When Cs$_3$HO$_4$Se (space group P-43m) is calculated with PBEsol+D3, the formation energy from the elements is -1.19 eV per atom. We ran r²SCAN+D3(BJ)-ATM+SOC on IrRh$_2$V (space group Ama2) and found that its formation energy from the elements is -0.47 eV per atom. When NaPdPS4 (space group I4/mcm) is calculated with DFT-LDA (remark: doubtful: it includes the strain energy of another functional's geometry), the formation energy from the elements is -0.64 eV per atom. We ran r²SCAN+U on AgF$_6$FeK$_2$ (space group Fm-3m) and found that its formation energy from the elements is -2.56 eV per atom. We ran DFT (r2SCAN) on BiReO4 (space group Cmcm) and found that its formation energy from the elements is -1.58 eV per atom. We ran DFT (r2SCAN) on Pd$_5$Sb$_2$Sr (space group Immm) and found that its formation energy from the elements is -0.58 eV per atom. We ran DFT (r2SCAN) on Al$_5$FeHf (space group P4/mmm) and found that its formation energy from the elements is -0.34 eV per atom. When Al$_2$BaNi$_2$ (space group C2/m) is calculated with rSCAN (remark: doubtful: it includes the strain energy of another functional's geometry), the formation energy from the elements is -0.29 eV per atom.